Formula; Symmetry; System; Theory; Atomic volume [Å3/atom]
MgCa₂O₃; Immm; P = 1.5 GPa; PET-MAD-S 1.6 (machine-learned potential); 12.2
Pt₄Pd₄Sb; I4/mmm; -; r2SCAN meta-GGA; 15.5